Computed values

formula & symmetry & method & result \\
\hline
Hf$_3$CS$_3$ & P2$_1$/m, #11 & r2SCAN & mean net atomic charge of Hf from Bader analysis 1.99 e; mean net atomic charge of C from Bader analysis -2.29 e; mean net atomic charge of S from Bader analysis -1.22 e \\
Tl$_3$CdNp$_2$O$_9$ & P$\bar{3}$m1, #164 & r²SCAN+U & mean net atomic charge of Tl from Bader analysis 0.86 e; mean net atomic charge of Cd from Bader analysis 1.40 e; mean net atomic charge of Np from Bader analysis 2.82 e; mean net atomic charge of O from Bader analysis -1.07 e \\
Y$_3$Pd$_{12}$Sb & P4/mmm, #123 & r2SCAN & mean net atomic charge of Y from Bader analysis 1.74 e; mean net atomic charge of Pd from Bader analysis -0.49 e; mean net atomic charge of Sb from Bader analysis 0.68 e \\
Bi$_4$Sb$_3$Te & Pm, #6 & r²SCAN+rVV10 & mean net atomic charge of Bi from Bader analysis 0.33 e; mean net atomic charge of Sb from Bader analysis -0.29 e; mean net atomic charge of Te from Bader analysis -0.47 e \\
Sc8CTe4S3 & R-3m & r2SCAN & mean net atomic charge of Sc from Bader analysis 1.59 e; mean net atomic charge of C from Bader analysis -2.46 e; mean net atomic charge of Te from Bader analysis -1.30 e; mean net atomic charge of S from Bader analysis -1.69 e \\
AcYO2Se & #99 & r2SCAN & mean net atomic charge of Y from Bader analysis 2.15 e; mean net atomic charge of Ac from Bader analysis 2.17 e; mean net atomic charge of O from Bader analysis -1.46 e; mean net atomic charge of Se from Bader analysis -1.41 e \\
β-Cu$_5$O$_2$(SeO$_3$)$_2$Cl$_2$ & - & r²SCAN+U & mean net atomic charge of Cu from Bader analysis 1.19 e; mean net atomic charge of Se from Bader analysis 2.10 e; mean net atomic charge of Cl from Bader analysis -0.63 e; mean net atomic charge of O from Bader analysis -1.12 e \\
Ba$_2$Cu$_2$PaSe$_5$ & C2/m, #12 & r²SCAN+rVV10 & mean net atomic charge of Ba from Bader analysis 1.44 e; mean net atomic charge of Cu from Bader analysis 0.33 e; mean net atomic charge of Pa from Bader analysis 2.04 e; mean net atomic charge of Se from Bader analysis -1.12 e \\
RuSiP3O11 & R-3c & r2SCAN & mean net atomic charge of Ru from Bader analysis 1.76 e; mean net atomic charge of Si from Bader analysis 3.37 e; mean net atomic charge of P from Bader analysis 3.88 e; mean net atomic charge of O from Bader analysis -1.53 e \\
Gd$_3$Si$_2$S$_8$Cl & C2/c, #15 & r2SCAN & mean net atomic charge of Gd from Bader analysis 2.00 e; mean net atomic charge of Si from Bader analysis 2.73 e; mean net atomic charge of S from Bader analysis -1.34 e; mean net atomic charge of Cl from Bader analysis -0.72 e \\
NbCo$_2$B$_4$ & Immm, #71 & r2SCAN & mean net atomic charge of Nb from Bader analysis 1.51 e; mean net atomic charge of Co from Bader analysis 0.24 e; mean net atomic charge of B from Bader analysis -0.50 e \\
LiTaO$_2$ & P6$_3$/mmc, #194 & r2SCAN & mean net atomic charge of Li from Bader analysis 0.91 e; mean net atomic charge of Ta from Bader analysis 1.85 e; mean net atomic charge of O from Bader analysis -1.38 e \\
Mo$_2$TeSe$_3$ & Pm, #6 & r²SCAN+rVV10 & mean net atomic charge of Mo from Bader analysis 0.96 e; mean net atomic charge of Te from Bader analysis -0.24 e; mean net atomic charge of Se from Bader analysis -0.56 e \\
FeSn$_4$ & I4/mmm, #139 & r2SCAN & mean net atomic charge of Fe from Bader analysis -0.05 e; mean net atomic charge of Sn from Bader analysis 0.01 e \\
Mg3Pt5 & Pbam & r2SCAN & mean net atomic charge of Mg from Bader analysis 1.63 e; mean net atomic charge of Pt from Bader analysis -0.98 e \\
ZrRhZnAl & F$\bar{4}$3m, #216 & r2SCAN & mean net atomic charge of Zr from Bader analysis 1.48 e; mean net atomic charge of Rh from Bader analysis -2.15 e; mean net atomic charge of Zn from Bader analysis -0.49 e; mean net atomic charge of Al from Bader analysis 1.16 e \\
CuZnSeS & R3m, #160 & r2SCAN & mean net atomic charge of Cu from Bader analysis 0.63 e; mean net atomic charge of Zn from Bader analysis 0.83 e; mean net atomic charge of Se from Bader analysis -0.71 e; mean net atomic charge of S from Bader analysis -0.75 e \\
Pd$_{15}$PtIn$_4$ & P4/mmm, #123 & r2SCAN & mean net atomic charge of Pd from Bader analysis -0.21 e; mean net atomic charge of Pt from Bader analysis -0.24 e; mean net atomic charge of In from Bader analysis 0.86 e \\
ZrRuGa$_2$ & P2$_1$/m, #11 & r2SCAN & mean net atomic charge of Zr from Bader analysis 1.58 e; mean net atomic charge of Ru from Bader analysis -1.14 e; mean net atomic charge of Ga from Bader analysis -0.22 e \\
Ti$_7$Cr$_6$ & C2/m, #12 & r2SCAN & mean net atomic charge of Ti from Bader analysis 0.75 e; mean net atomic charge of Cr from Bader analysis -0.88 e \\
Mn$_3$IrGe & P2$_1$3, #198 & r2SCAN & mean net atomic charge of Mn from Bader analysis 0.56 e; mean net atomic charge of Ir from Bader analysis -1.58 e; mean net atomic charge of Ge from Bader analysis -0.11 e \\
BiAcK2S4 & #10 & r²SCAN+rVV10 & mean net atomic charge of K from Bader analysis 0.81 e; mean net atomic charge of Bi from Bader analysis 1.37 e; mean net atomic charge of Ac from Bader analysis 2.05 e; mean net atomic charge of S from Bader analysis -1.26 e \\
ZnRh5La2B2 & #127 & r2SCAN & mean net atomic charge of La from Bader analysis 1.41 e; mean net atomic charge of Rh from Bader analysis -0.53 e; mean net atomic charge of Zn from Bader analysis 0.17 e; mean net atomic charge of B from Bader analysis -0.18 e \\
Rh$_2$PdSn & I4/mmm, #139 & r2SCAN & mean net atomic charge of Rh from Bader analysis -0.31 e; mean net atomic charge of Pd from Bader analysis -0.21 e; mean net atomic charge of Sn from Bader analysis 0.82 e \\